Simulation summary

Compound; Functional; μ_h in the basal plane at 300 K [cm² V⁻¹ s⁻¹]; Hole mobility parallel to c at T = 300 K [cm² V⁻¹ s⁻¹]; Hole mobility parallel to the applied stress at 300 K [cm² V⁻¹ s⁻¹]; Mean hole mobility transverse to the applied stress at 300 K [cm² V⁻¹ s⁻¹]
rhombohedral tetraaluminium tricarbide; PBEsol on HSE06 bands with spin–orbit coupling; 29.68; 11.56; 29.68; 20.62